First-principles data

WMo2S6 (Cm), sheet, 2 layers | PBE+D3(BJ) | cleavage energy: 0.6 J/m²
BiSbTe₃ (R3m), ultrathin sheet, number of layers: 1 | PET-OMat-S+D3(BJ) (machine-learned potential) | cleavage energy: 0.4 J/m²
ordered SnS₀.₅Se₁.₅ (Pc), ultrathin sheet, number of layers: 1 | PET-MAD-S 1.6+D3(BJ) (machine-learned potential) | cleavage energy: 0.3 J/m²
CaCdBr₄ (calcium cadmium bromide) (C2/m), ultrathin sheet, number of layers: 1 | LDA | cleavage energy: 0.1 J/m²
manganese thiophosphate (MnPS₃) (C2/m), ultrathin sheet, number of layers: 1 | r2SCAN+rVV10 (remark: not the ground state) | cleavage energy: 0.3 J/m²
GaB₃N₃As (Cm), ultrathin sheet, number of layers: 1 | PET-MAD-S 1.6+D3(BJ) (machine-learned potential) | cleavage energy: 0.4 J/m²
WSSe (C2/m), ultrathin sheet, N = 2 layers | PET-MAD-S 1.6+D3(BJ) (machine-learned potential) | cleavage energy: 0.5 J/m²
germanium disulphide (GeS₂) (P4₂/nmc), ultrathin sheet, N = 2 layers | LDA | cleavage energy: 0.3 J/m²
Sn₃SiGeC₃ (P3m1), ultrathin sheet, number of layers: 1 | PET-MAD-S 1.6 (machine-learned potential) (remark: doubtful: it includes the strain energy of another functional's geometry) | cleavage energy: 0.2 J/m²
tungsten(IV) sulfide (WS₂) (P6₃/mmc), ultrathin sheet, number of layers: 1 | MACE-MPA-0+D3(BJ) (machine-learned potential) | cleavage energy: 0.5 J/m²
cupric selenide (CuSe) (Pmmn), ultrathin sheet, number of layers: 1 | PBE+D3(BJ) | cleavage energy: 0.6 J/m²
PbSb₂Te₄ (R3̄m), ultrathin sheet, N = 2 layers | LDA | cleavage energy: 0.3 J/m²
MoReS₄ (molybdenum rhenium sulfide) (Pmma), ultrathin sheet, number of layers: 1 | vdW-DF2 | cleavage energy: 0.4 J/m²
graphite (carbon) (P6₃/mmc), ultrathin sheet, N = 3 layers | rVV10 | cleavage energy: 0.5 J/m²
gallium monosulfide (GaS) (P6₃mc), ultrathin sheet, number of layers: 1 | PBE+D3(BJ) | cleavage energy: 0.3 J/m²
SnGeSSe (Pm), sheet, 1 layer | LDA | cleavage energy: 0.6 J/m²
Bi₄Sb₂Te₉ (C2/m), ultrathin sheet, N = 2 layers | PBE+D3(BJ) | cleavage energy: 0.5 J/m²
alpha-germanium(II) selenide (Pnma), ultrathin sheet, N = 3 layers | rev-vdW-DF2 (remark: doubtful) | cleavage energy: 0.5 J/m²
SnBiSbTe₄ (C2/m), ultrathin sheet, N = 2 layers | r2SCAN+rVV10 | cleavage energy: 0.3 J/m²
HfSSe (P3m1), ultrathin sheet, N = 3 layers | SevenNet-0+D3(BJ) (machine-learned potential) | cleavage energy: 0.5 J/m²
MoSSe (Cm), ultrathin sheet, N = 2 layers | PET-OMAD-S+D3(BJ) (machine-learned potential) | cleavage energy: 0.9 J/m²
Ge₂Al₂Se₅ (P3̄m1), ultrathin sheet, N = 2 layers | rVV10 | cleavage energy: 0.3 J/m²
4H-plumbous iodide, ultrathin sheet, N = 3 layers | PBE+D3(BJ) | cleavage energy: 0.2 J/m²
InGaSeTe (Cm), ultrathin sheet, N = 3 layers | PET-OMat-S+D3(BJ) (machine-learned potential) | cleavage energy: 0.3 J/m²
1T-Sc2CCl2 (P-3m1), sheet, 1 layer | r2SCAN+rVV10 | cleavage energy: 0.2 J/m²
diantimony triselenide (Sb₂Se₃) (Pnma), ultrathin sheet, N = 2 layers | PBE+D3(BJ) | cleavage energy: 0.6 J/m²
Hf₂SnS₆ (hafnium tin sulfide) (C2/m), ultrathin sheet, number of layers: 1 | rev-vdW-DF2 | cleavage energy: 0.3 J/m²
hafnium nitride iodide (HfNI) (R3̄m), ultrathin sheet, number of layers: 1 | PBE+D3(BJ) | cleavage energy: 0.4 J/m²
tetradymite-type Bi₂Se₂Te, ultrathin sheet, number of layers: 1 | PBE+D3(BJ) | cleavage energy: 0.4 J/m²
ordered W₀.₅Mo₀.₅Se₂ (Pmma), ultrathin sheet, N = 3 layers | PET-OMat-S+D3(BJ) (machine-learned potential) | cleavage energy: 0.6 J/m²
ScSbSe₂Te (R3m), ultrathin sheet, N = 2 layers | PBE+D3(BJ) | cleavage energy: 0.7 J/m²
beta-GaSe (P63/mmc), sheet, 1 layer | PBEsol+D3(BJ) | cleavage energy: 0.5 J/m²